DFT results

At the r²SCAN+rVV10 level, tetragonal HgZnTe2 in I-42d shows a magnetic moment per formula unit of 0.00 μB.